DFT results

MoPt (space group Pmma) was studied in PBEsol+DMFT, where its coefficient of the T-linear term in the electronic heat capacity equals 4.236 mJ/(mol K²).
Within r²SCAN, Sc₂FePd₉ (space group P4/mmm) is found to have an energy above the hull (EAH) of 10 meV/atom, an E_coh per atom of 4.76 eV/atom, a density of states at the Fermi level of 0.62 per eV per atom, a band-structure Sommerfeld coefficient γ_band of 17.4 mJ/(mol K²) and a theoretical density of 10.01 g/cc.
MgNiGe (space group Pnma) was studied in r²SCAN, where its energy above the hull (EAH) equals 0.0 meV/atom, its E_coh per atom equals 3.78 eV/atom, its density of states at the Fermi level equals 0.39 per eV per atom, its band-structure Sommerfeld coefficient γ_band equals 2.76 mJ/(mol K²) and its theoretical density equals 5.76 g/cc.
Ba₂ZnSb₂ (space group Cmc2₁) was studied in r2SCAN+rVV10, where its entropy of lattice vibrations at 50 K equals 44.5 J/(mol K), its entropy of lattice vibrations at 100 K equals 107.5 J/(mol K), its entropy of lattice vibrations at 200 K equals 186.5 J/(mol K), its entropy of lattice vibrations at 298 K equals 235.0 J/(mol K), its entropy of lattice vibrations at 600 K equals 321.0 J/(mol K) and its entropy of lattice vibrations at 1000 K equals 385.0 J/(mol K).
Within PBEsol+DMFT, WCr2PtC (space group P4/mmm) (on the lattice of WCr2PtN) is found to have a coefficient of the T-linear term in the electronic heat capacity of 24.015 mJ/(mol K²).
La₂CuRhO₆ (space group P2₁/m) was studied in r²SCAN, where its energy above the hull (EAH) equals 0.0 meV/atom, its E_coh per atom equals 5.75 eV/atom, its density of states at the Fermi level equals 0.38 per eV per atom, its band-structure Sommerfeld coefficient γ_band equals 8.9 mJ/(mol K²) and its theoretical density equals 7.37 g/cc.
TiW₂Se₄Te₂ (space group P3m1) was studied in PBEsol+DMFT, where its coefficient of the T-linear term in the electronic heat capacity equals 9.990 mJ/(mol K²).
Within r2SCAN+rVV10, harmonic, zircon-type yttrium orthovanadate (YVO4) is found to have a r2SCAN first phonon gap ω_top/ω_bottom (no gap = 1) of 1.52, a phonon zero-point energy computed with the r2SCAN functional of 73.1 meV/atom and a r²SCAN-calculated S_vib at 298 K of 114.6 J/(mol K).
Within PBEsol+DMFT, VMnFeIn (space group F4̄3m) is found to have a coefficient of the T-linear term in the electronic heat capacity of 30.528 mJ/(mol K²).
T′-lanthanum cuprate (La2CuO4) (space group I4/mmm) (+2% biaxial strain in the (001) plane, other dimensions held) was studied in PBEsol+DMFT (remark: doubtful: the run may have ended in a false, metastable or unconverged electronic or spin state), where its coefficient of the T-linear term in the electronic heat capacity equals 2.142 mJ/(mol K²).
Mn3Sn2 (space group R-3m) was studied in PBEsol+DMFT (remark: not the ground state), where its coefficient of the T-linear term in the electronic heat capacity equals 61.55 mJ/(mol K²).
Within PBEsol+DMFT, the (0001) surface of BaMn3As3 (space group P63/m) (8.2 Å film) is found to have a coefficient of the T-linear term in the electronic heat capacity of 50.953 mJ/(mol K²).
MgPd₂Sb (space group Fm3̄m) was studied in GGA-PBEsol, where its lowest Γ-point phonon frequency excluding acoustic modes (imaginary reported as negative) equals 90.40 cm-1, its average linear thermal expansion coefficient at 300 K equals 18.98 10⁻⁶/K, its mode-averaged Grüneisen parameter at T = 300 K equals 2.929, its Cp (300 K) equals 101.64 J/(mol K) and its standard entropy at 298.15 K equals 168.48 J/(mol K).
FeBO₃ (ferric borate) (space group Pnma) was studied in r2SCAN+U, where its entropy of lattice vibrations at 50 K equals 1.5 J/(mol K), its entropy of lattice vibrations at 100 K equals 11.0 J/(mol K), its entropy of lattice vibrations at 200 K equals 39.5 J/(mol K), its entropy of lattice vibrations at 298 K equals 67.0 J/(mol K), its entropy of lattice vibrations at 600 K equals 132.0 J/(mol K) and its entropy of lattice vibrations at 1000 K equals 189.0 J/(mol K).
Within r²SCAN, Ag₄Te₂Se (space group C2/m) is found to have an energy above the hull (EAH) of 38 meV/atom, an E_coh per atom of 2.71 eV/atom, a density of states at the Fermi level of 0.15 per eV per atom, a band-structure Sommerfeld coefficient γ_band of 2.52 mJ/(mol K²), a theoretical density of 7.51 g/cc and a spin-orbit-corrected formation energy per atom of -0.059 eV/atom.
B2 ruthenium aluminide (RuAl) (space group Pm3̄m) was studied in PBEsol+DMFT, where its coefficient of the T-linear term in the electronic heat capacity equals 4.562 mJ/(mol K²).
Within r²SCAN, Y₃Ru₃Zn (space group Cmcm) is found to have an energy above the hull (EAH) of 15 meV/atom, an E_coh per atom of 5.02 eV/atom, a density of states at the Fermi level of 0.61 per eV per atom, a band-structure Sommerfeld coefficient γ_band of 10.08 mJ/(mol K²) and a theoretical density of 7.30 g/cc.
Within r²SCAN, YRhIn₂ (space group Cmcm) is found to have an energy above the hull (EAH) of 0.0 meV/atom, an E_coh per atom of 4.32 eV/atom, a density of states at the Fermi level of 0.55 per eV per atom, a band-structure Sommerfeld coefficient γ_band of 5.16 mJ/(mol K²) and a theoretical density of 8.08 g/cc.
ScMgHfAg (space group P4mm) was studied in r²SCAN, where its energy above the hull (EAH) equals 57 meV/atom, its E_coh per atom equals 3.83 eV/atom, its density of states at the Fermi level equals 0.74 per eV per atom, its band-structure Sommerfeld coefficient γ_band equals 6.92 mJ/(mol K²), its theoretical density equals 7.08 g/cc and its spin-orbit-corrected formation energy per atom equals -0.087 eV/atom.
Within r²SCAN, Sc₄PdIn₁₂ (space group Im3̄m) is found to have an energy above the hull (EAH) of 79 meV/atom, an E_coh per atom of 3.25 eV/atom, a density of states at the Fermi level of 0.31 per eV per atom, a band-structure Sommerfeld coefficient γ_band of 12.4 mJ/(mol K²) and a theoretical density of 7.16 g/cc.
PrPt₅ (space group P6/mmm) was studied in r²SCAN (remark: 4f levels left out), where its energy above the hull (EAH) equals 0.0 meV/atom, its density of states at the Fermi level equals 0.66 per eV per atom, its band-structure Sommerfeld coefficient γ_band equals 9.36 mJ/(mol K²), its theoretical density equals 16.68 g/cc and its spin-orbit-corrected formation energy per atom equals -0.746 eV/atom.
Within r²SCAN, Sc4RhPt2 (space group R-3m) is found to have an energy above the hull (EAH) of 0.0 meV/atom, an E_coh per atom of 5.85 eV/atom, a density of states at the Fermi level of 0.37 per eV per atom, a band-structure Sommerfeld coefficient γ_band of 6.16 mJ/(mol K²), a theoretical density of 8.32 g/cc and a spin-orbit-corrected formation energy per atom of -1.142 eV/atom.
AM-1 (Na₂TiSi₄O₁₁·2H₂O) was studied in r²SCAN, where its heat capacity at constant volume (50 K) equals 62 J/(mol K), its heat capacity at constant volume (100 K) equals 154 J/(mol K), its heat capacity at constant volume (200 K) equals 286 J/(mol K), its heat capacity at constant volume (298 K) equals 367 J/(mol K), its heat capacity at constant volume (600 K) equals 485 J/(mol K) and its heat capacity at constant volume (1000 K) equals 535 J/(mol K).
In₄S₃ (space group Pnnm) was studied in r2SCAN+rVV10, where its entropy of lattice vibrations at 50 K equals 52.5 J/(mol K), its entropy of lattice vibrations at 100 K equals 118.3 J/(mol K), its entropy of lattice vibrations at 200 K equals 214.9 J/(mol K), its entropy of lattice vibrations at 298 K equals 279.3 J/(mol K), its entropy of lattice vibrations at 600 K equals 397.6 J/(mol K) and its entropy of lattice vibrations at 1000 K equals 485.8 J/(mol K).
Within r²SCAN, Y4CuC2S (space group P-6m2) is found to have an energy above the hull (EAH) of 88 meV/atom, an E_coh per atom of 5.68 eV/atom, a density of states at the Fermi level of 0.28 per eV per atom, a band-structure Sommerfeld coefficient γ_band of 5.28 mJ/(mol K²) and a theoretical density of 5.08 g/cc.
Within PBEsol+DMFT, TaNb₂Ge₂ (space group P4/mbm) is found to have a coefficient of the T-linear term in the electronic heat capacity of 7.270 mJ/(mol K²).
Within r²SCAN, Sr₃PtAg₃ (space group C2/m) is found to have an energy above the hull (EAH) of 58 meV/atom, an E_coh per atom of 3.23 eV/atom, a density of states at the Fermi level of 0.41 per eV per atom, a band-structure Sommerfeld coefficient γ_band of 6.72 mJ/(mol K²), a theoretical density of 6.47 g/cc and a spin-orbit-corrected formation energy per atom of -0.402 eV/atom.
Within r²SCAN, CuAl with 5 of 10 Cu atoms replaced by Pt and 2 of 10 Al atoms by Zn (remark: it fails the test of stability) is found to have a relative formation volume ΔV_f/V_elements of 0.549 %, a formation enthalpy ΔH_f of -0.645 eV/atom and an energy relative to competing phases of 0.074 eV/atom.
Within r²SCAN, CuAuZn₆ (space group P1̄) is found to have an energy above the hull (EAH) of 56 meV/atom, an E_coh per atom of 2.10 eV/atom, a density of states at the Fermi level of 0.23 per eV per atom, a band-structure Sommerfeld coefficient γ_band of 4.24 mJ/(mol K²), a theoretical density of 9.40 g/cc and a spin-orbit-corrected formation energy per atom of -0.083 eV/atom.
NiCu₅Zn (space group Cm) was studied in r²SCAN, where its energy above the hull (EAH) equals 40 meV/atom, its E_coh per atom equals 3.69 eV/atom, its density of states at the Fermi level equals 0.37 per eV per atom, its band-structure Sommerfeld coefficient γ_band equals 6.02 mJ/(mol K²) and its theoretical density equals 9.11 g/cc.
MgAu2Zn (space group I-4m2) was studied in r²SCAN, where its energy above the hull (EAH) equals 22 meV/atom, its E_coh per atom equals 2.92 eV/atom, its density of states at the Fermi level equals 0.19 per eV per atom, its band-structure Sommerfeld coefficient γ_band equals 1.80 mJ/(mol K²), its theoretical density equals 12.25 g/cc and its spin-orbit-corrected formation energy per atom equals -0.424 eV/atom.
Pd4SnAs (space group Pnma) was studied in r²SCAN, where its energy above the hull (EAH) equals 19 meV/atom, its E_coh per atom equals 4.21 eV/atom, its density of states at the Fermi level equals 0.29 per eV per atom, its band-structure Sommerfeld coefficient γ_band equals 4.02 mJ/(mol K²), its theoretical density equals 10.55 g/cc and its spin-orbit-corrected formation energy per atom equals -0.452 eV/atom.